DFT results

[r2SCAN meta-GGA] InMgTm (space group P6̄2m, hexagonal): (1/ρ)(dρ/dT) at room temperature = 0.35 % per K, specific electrical resistance at 77 K = 5.3 μΩ·cm, 300 K resistivity of a 8 nm line along the most conductive of the three axes = 41 μΩ·cm, electronic mean free path λ at room temperature weighted by contribution to the current = 25 nm, transport relaxation time τtr (Drude model, 300 K) = 42 fs, electronic contribution to the thermal conductivity at room temperature (Wiedemann–Franz law) = 27 W/m·K
[r2SCAN meta-GGA] Al₃PdRhNiHf₃ (space group P6̄, hexagonal): total DOS at the Fermi energy calculated with SOC = 0.31 per eV per atom
[r²SCAN + SOC] SrBaPBr (space group R3m, rhombohedral): spin-orbit-induced spin splitting in the valence band = 0.00 meV, SOC-induced conduction-band spin splitting = 0.00 meV
[r2SCAN meta-GGA] MoGa₂O₆ (space group P4₂/mnm, tetragonal): dNN(Mo–O) = 1.91 Å, dNN(Ga–O) = 1.95 Å